* Sc2PtAuGe2 [P3m1, No. 156]: r²SCAN Sc 3d projected DOS at the Fermi level (states/eV per Sc atom) 0.37, Pt 5d projected DOS at the Fermi level (states/eV per Pt atom) 0.23, Au 5d projected DOS at the Fermi level (states/eV per Au atom) 0.087, Ge 4s projected DOS at the Fermi level (states/eV per Ge atom) 0.016, Ge 4p projected DOS at the Fermi level (states/eV per Ge atom) 0.24
* PtAu [P-3m1, No. 164]: r²SCAN ρλ perpendicular to the c-axis 6.695 10⁻¹⁶ Ω m², bulk resistivity × MFP, c direction 11.49 10⁻¹⁶ Ω m²
* Co19Ir5 [R-3m]: r²SCAN crystal density 12.21 g/cm³, cohesive energy (E_coh) 5.17 eV per atom, total DOS at the Fermi energy 0.87 per eV per atom
* BiSb7Te12 [C2/m, No. 12], tellurium antisite on the bismuth site, growth conditions most conducive to defect formation: r²SCAN+rVV10 with HSE06 band edges (remark: further charges may be stable) formation energy with the Fermi level at midgap 0.57 eV
* KZnAs [P63/mmc, No. 194]: r²SCAN+rVV10 energy offset between the first and second valence bands 0.00 eV
* Co3B [Pnma], dilute Sn solute: r²SCAN (remark: it replaces Co) enthalpy of solution at saturation 1.79 eV, volume change 8.3 Å³ per solute atom
* RbNa2NpCl6 [R3, No. 146]: r²SCAN+rVV10 net magnetization 0.40 μB per atom
* YRhC2 [Amm2, No. 38]: SCAN (remark: doubtful) average band velocity magnitude at EF 3.682 10⁵ m/s